We ran r²SCAN on MnPaSe$_{3}$ (manganese protactinium selenide) [Cmcm, orthorhombic] and found that its energy offset ΔE to the next same-spin valence band is 0.72 eV.